DFT results

Mo(110) on top of anti-rutile-structured Ti$_{2}$N(111); r2SCAN+rVV10; work of separation 3.74 J/m²; work of adhesion (at most twice the metal's surface energy) 3.74 J/m²; contact angle 84 degrees; spacing 2.12 Å
tetragonal Ba$_{4}$Sb$_{2}$O(101)/tetragonal CuGaS$_{2}$(103); r2SCAN+rVV10; work of separation 1.49 J/m²; shortest distance across 1.90 Å; interface dipole -3.52 eV
orthorhombic CaSO$_{4}$(100)/rhombohedral Ge$_{4}$As$_{2}$Te$_{7}$(0001); r2SCAN+rVV10; work of separation 0.247 J/m²; shortest distance across 3.24 Å; interface dipole 0.0672 eV
I4/mmm TaNi2(110) on Im-3m Ta(110); r2SCAN+rVV10; work of separation 4.89 J/m²; shortest distance across 2.58 Å; contact potential -0.11 eV
cubic ScSb(100)/W(110) (Im$\bar{3}$m); r2SCAN+rVV10; work of separation 2.70 J/m²; shortest distance across 2.68 Å; contact potential -0.68 eV
cubic Li(100)/trigonal Ni$_{2}$In$_{3}$(01$\bar{1}$1); r2SCAN+rVV10; work of separation 1.71 J/m²; shortest distance across 2.41 Å; contact potential -1.22 eV
cubic Ag(110)/cubic K$_{2}$Te(110), lattice match 2; r2SCAN+rVV10 (remark: this method failed a lab check: work of separation); work of separation 0.800 J/m²
tetragonal CuAlSe$_{2}$(101)/tetragonal CuBS$_{2}$(101); r2SCAN+rVV10; work of separation 0.73 J/m²; shortest distance across 2.33 Å; interface dipole 0.54 eV
cubic RbF(100)/monoclinic Bi$_{2}$In$_{4}$S$_{9}$(100); r2SCAN+rVV10; work of separation 0.274 J/m²; shortest distance across 2.16 Å; interface dipole -3.03 eV
Pnma CaTiO3(010) on I4mm BaSrTi2O6(110) [perovskite (100)]; r2SCAN+rVV10; work of separation 2.79 J/m²; shortest distance across 1.91 Å; interface dipole -2.22 eV
tetragonal TiAl$_{3}$(112)/orthorhombic Ca$_{2}$Ga$_{2}$O$_{5}$(010); r2SCAN+rVV10 (remark: this method failed a lab check: work of separation); work of separation 1.80 J/m²
cubic Ti$_{2}$C(100)/tetragonal CaHCl(001); r2SCAN+rVV10 (remark: this method failed a lab check: work of separation); work of separation 0.36 J/m²
cubic Nb$_{3}$Te(100)/tetragonal MgGeP$_{2}$(001); r2SCAN+rVV10 (remark: this method failed a lab check: work of separation); work of separation 3.04 J/m²
cubic BaO(100)/tetragonal ZnGeAs$_{2}$(100); r2SCAN+rVV10; work of separation 1.08 J/m²; shortest distance across 1.84 Å; interface dipole -2.59 eV
P6/mmm YB2(10-11) on P21/c MoO2(010); r2SCAN+rVV10; work of separation 2.38 J/m²; shortest distance across 1.44 Å; contact potential -2.78 eV
P-3m1 Ti2O(01-11) on F-43m GaP(110); r2SCAN+rVV10 (remark: this method failed a lab check: work of separation); work of separation 2.06 J/m²